First-principles data

With DFT (r2SCAN), we obtain for hexagonal ordered Zr$_{0.5}$Ti$_{0.5}$Pt$_3$ (space group P6$_3$/mmc) a second-highest principal plasma energy divided by the highest of 0.59, a solar absorptance α$_s$ (flat surface) of 42 %, a visible light transmittance of a film 200 nm thick of 0.00 %, a −Re(ε)/Im(ε) at a wavelength of 555 nm of 0.00, a reflectance at 555 nm of 60 % and a reflectivity difference ΔR between polarisations at λ = 555 nm of 3 points. With DFT (r2SCAN), we obtain for monoclinic Li$_3$BeC$_2$ (space group Cm) a second-highest principal plasma energy divided by the highest of 0.97, a solar absorptance α$_s$ (flat surface) of 62 %, a visible light transmittance of a film 10 nm thick of 69 %, a −Re(ε)/Im(ε) at a wavelength of 633 nm of 0.00, a reflectance at 633 nm of 26 % and a reflectivity difference ΔR between polarisations at λ = 633 nm of 13 points. Calculations on Cu2In9O2N6 (space group I-4m2) with DFT (r2SCAN) yield a second-highest principal plasma energy divided by the highest of 1, a solar absorptance α$_s$ (flat surface) of 66 %, a visible light transmittance of a film 200 nm thick of 1 %, a −Re(ε)/Im(ε) at a wavelength of 555 nm of 0.00, a reflectance at 555 nm of 22 % and a reflectivity difference ΔR between polarisations at λ = 555 nm of 2 points. Calculations on triclinic Li$_5$Ti$_8$O$_{16}$ (space group P1) with DFT (r2SCAN) yield a second-highest principal plasma energy divided by the highest of 0.88, a solar absorptance α$_s$ (flat surface) of 65 %, a −Re(ε)/Im(ε) at a wavelength of 555 nm of 0.00, a reflectance at 555 nm of 40 % and a reflectivity difference ΔR between polarisations at λ = 555 nm of 64 points. With DFT (r2SCAN), we obtain for tetragonal Fe$_3$Co$_7$ (space group P4/mmm) a second-highest principal plasma energy divided by the highest of 1, a solar absorptance α$_s$ (flat surface) of 34 %, a visible light transmittance of a film 10 nm thick of 27 %, a −Re(ε)/Im(ε) at a wavelength of 250 nm of 1.09, a reflectance at 250 nm of 61 % and a reflectivity difference ΔR between polarisations at λ = 250 nm of 1 points.